Calculated properties

1. Ti2Pd3Au6 (space group C2/m): r2SCAN elastic constant (C11) 237 GPa, elastic constant (C12) 156 GPa, elastic constant (C13) 126 GPa, elastic constant (C22) 220 GPa, elastic constant (C23) 162 GPa, elastic constant (C33) 218 GPa
2. Fe6OF11 (space group Cm, #8): r2SCAN+U energy above hull 24 meV/atom, density 4.30 g/cm³
3. BaHfN2 (space group P4/nmm, #129), O substituting for N (O_N), 2c (0.25, 0.25, 0.68): r2SCAN with HSE06 band edges transition level above valence band (+1/0) 2.28 eV, transition level below conduction band (+1/0) 0.01 eV
4. MoNiB2 (space group Pnma): r2SCAN (remark: metallic, and in good metals electrons carry most of the heat) bulk over shear modulus 1.72, longitudinal sound speed 7.88 km/s, transverse sound speed 4.51 km/s, mean sound speed 5.01 km/s, Debye temperature 711 K, minimum lattice thermal conductivity 2.1 W/(m K)